Computed values

Fe2S3 (C2/m) was studied in HSE06 hybrid DFT (remark: doubtful: the cell isn't fully relaxed), where its enthalpy of formation equals -0.38 eV per atom. Within r2SCAN+rVV10, Er6CoBr10 (P-1) is found to have an enthalpy of formation of -1.76 eV per atom. Within revTPSS, gamma-tungsten trioxide is found to have an enthalpy of formation of -2.07 eV per atom. In experiments on it, the formation enthalpy is -201.45 kcal/mol (298 K, yellow form). Pt7Ag4 (No. 12) was studied in r2SCAN meta-GGA, where its enthalpy of formation equals -0.03 eV per atom.